{"formula": "Ga(010) contact to monolayer InSe", "xc": "r²SCAN+rVV10", "unrelaxed work of separation W_sep [J m⁻²]": 0.408, "interlayer distance [Å]": 2.793, "WF of the contact [eV]": 4.718, "vacuum level shift on adding the 2D layer [eV]": -0.322}
{"formula": "Mg2NbBO6", "sg": "Pnma", "xc": "r²SCAN", "splitting of the top two valence bands [eV]": 0.00}
{"formula": "Gd3OsO7", "sg": "Amm2", "xc": "r²SCAN and HSE06", "maximum thickness-shear-mode (TSM) coupling coefficient k² [%]": 32.1, "largest effective transverse piezoelectric coefficient of a clamped film [C m⁻²]": 4.34, "largest energy harvesting figure of merit e_31,f²/ε [GPa]": 31.9}
{"formula": "K8HI4Cl3", "sg": "R-3m", "xc": "r²SCAN+rVV10", "E_f [eV per atom]": -1.7}
{"formula": "Sr2Pd2Pb", "sg": "C2/c", "xc": "r²SCAN", "DOS at the Fermi level (SOC included) [per eV per atom]": 0.55}
{"formula": "SrMg4Ni", "sg": "Pmma", "xc": "r²SCAN", "Ni quadrupolar coupling magnitude [MHz]": 5.40, "highest pure quadrupole resonance frequency of nickel [MHz]": 2.73}
{"formula": "Bi14Mo5O36", "sg": "C2", "xc": "r²SCAN", "remark": "signs depend on the cell's orientation", "piezo coefficient d34 [pC/N]": -2.4, "piezo coefficient d36 [pC/N]": -0.8}
{"formula": "Au3AgIn3Sb2", "sg": "I-4m2", "case": "under biaxial strain of -2% in the (110) plane", "xc": "HSE06", "remark": "doubtful", "strain energy E_s [meV per atom]": 3.931}
{"formula": "NiSbAs", "sg": "Pmn2_1", "xc": "r²SCAN", "G-modulus [GPa]": 54, "Young modulus [GPa]": 139}
{"formula": "Rb4Tl2S5", "sg": "P-1", "xc": "r²SCAN+rVV10", "E_f [eV per atom]": -1.0}
{"formula": "AgMoCl4", "sg": "C2/c", "xc": "r²SCAN+U+rVV10 shifted to the HSE06 gap", "refractive index extrapolated to infinite wavelength": 2.00, "high-frequency dielectric constant": 4.02, "index of refraction at 589 nm": 2.07, "long-wavelength refractive-index anisotropy": 0.089, "birefringence at a wavelength of 589 nm": 0.112, "constringence": 19}
{"formula": "Ag2HgSiSe3S", "sg": "Cm", "case": "p-type conduction", "xc": "HSE06+SOC", "peak thermoelectric power factor per relaxation time at 300 K [×10¹⁰ W/(m K² s)]": 9.1, "peak thermoelectric power factor per relaxation time at 600 K [×10¹⁰ W/(m K² s)]": 26, "peak thermoelectric power factor per relaxation time at 900 K [×10¹⁰ W/(m K² s)]": 42}